DFT results

Cu2C3S3 (P-1, no. 2), for T = 300 K by r2SCAN meta-GGA (remark: metallic, and in good metals electrons carry most of the heat; the lattice part leaves out scattering by electrons, so may be too high) => a-axis lattice thermal conductivity 0.83 W/(m K), κph ∥ b 1.7 W/(m K), κL,c 1.3 W/(m K)
FrAuSiS3 (C2/m, no. 12), for T = 600 K by r²SCAN+rVV10 => κ_lat 0.42 W/(m K), κL (isotopically pure) 0.42 W/(m K), polycrystalline lattice thermal conductivity (100 nm grain size) 0.39 W/(m K), phonon thermal diffusivity Dph 0.30 mm²/s, volumetric specific heat at constant volume 1.40 MJ/(m³ K), mode-heat-capacity-weighted average anharmonic linewidth as a percentage of frequency 6.3
Ba5Y8Mn4O21 (I4/m), at 600 K by r²SCAN+U => a-axis lattice thermal conductivity 1.6 W/(m K), κph ∥ b 1.6 W/(m K), κL,c 2.0 W/(m K)
Sr3Al3NbSi2O14 (P321), at 600 K by r2SCAN meta-GGA => κ_lat 1.8 W/(m K), κL (isotopically pure) 1.8 W/(m K), polycrystalline lattice thermal conductivity (100 nm grain size) 1.7 W/(m K), phonon thermal diffusivity Dph 0.61 mm²/s, volumetric specific heat at constant volume 2.89 MJ/(m³ K), mode-heat-capacity-weighted average anharmonic linewidth as a percentage of frequency 4.6
Si(SO4)2 (C2/m), at 600 K by r²SCAN+rVV10 => κL,c 7.3 W/(m K)
NiPtO4 (Cmmm, no. 65), for T = 300 K by r²SCAN+U => a-axis lattice thermal conductivity 35 W/(m K), κph ∥ b 18 W/(m K), κL,c 94 W/(m K)
KHg2O2I (P6_222, no. 180), for T = 300 K by r²SCAN+rVV10 => a-axis lattice thermal conductivity 1.5 W/(m K), κph ∥ b 1.5 W/(m K), κL,c 0.47 W/(m K)
NdYb3S6 (P2_1/m, no. 11), for T = 300 K by r²SCAN+rVV10 (remark: metallic, and in good metals electrons carry most of the heat; the lattice part leaves out scattering by electrons, so may be too high) => a-axis lattice thermal conductivity 3.2 W/(m K), κph ∥ b 4.8 W/(m K), κL,c 2.2 W/(m K)
beta-VO(PO4), for T = 300 K by r2SCAN meta-GGA => a-axis lattice thermal conductivity 3.2 W/(m K), κph ∥ b 9.3 W/(m K), κL,c 3.6 W/(m K)
NiIrF6 (R-3, no. 148), for T = 600 K by r²SCAN+U => a-axis lattice thermal conductivity 4.4 W/(m K), κph ∥ b 4.4 W/(m K), κL,c 6.0 W/(m K)
Ba3MnHf2O9 (P-3m1), at 300 K by r²SCAN+U => κ_lat 8.0 W/(m K), κL (isotopically pure) 8.1 W/(m K), polycrystalline lattice thermal conductivity (100 nm grain size) 4.9 W/(m K), phonon thermal diffusivity Dph 3.2 mm²/s, volumetric specific heat at constant volume 2.50 MJ/(m³ K), mode-heat-capacity-weighted average anharmonic linewidth as a percentage of frequency 1.4
NaSrP3O9 (P-1), at 300 K by r2SCAN meta-GGA => a-axis lattice thermal conductivity 2.5 W/(m K), κph ∥ b 1.2 W/(m K), κL,c 1.2 W/(m K)
Zn2In2S5 (P6_3mc, no. 186), for T = 600 K by r²SCAN+rVV10 => a-axis lattice thermal conductivity 2.0 W/(m K), κph ∥ b 2.0 W/(m K)
PtGeSe4 (C2/m, no. 12), for T = 300 K by r²SCAN+rVV10 => a-axis lattice thermal conductivity 2.6 W/(m K), κph ∥ b 21 W/(m K), κL,c 21 W/(m K)
Na3LiP2O7 (C2221), at 300 K by r2SCAN meta-GGA => κ_lat 1.0 W/(m K), κL (isotopically pure) 1.0 W/(m K), polycrystalline lattice thermal conductivity (100 nm grain size) 0.98 W/(m K), phonon thermal diffusivity Dph 0.41 mm²/s, volumetric specific heat at constant volume 2.46 MJ/(m³ K)
ZnCN2 (I-42d), at 600 K by r2SCAN meta-GGA => κ_lat 2.8 W/(m K), κL (isotopically pure) 2.8 W/(m K), polycrystalline lattice thermal conductivity (100 nm grain size) 2.3 W/(m K), phonon thermal diffusivity Dph 1.1 mm²/s, volumetric specific heat at constant volume 2.63 MJ/(m³ K), mode-heat-capacity-weighted average anharmonic linewidth as a percentage of frequency 7.7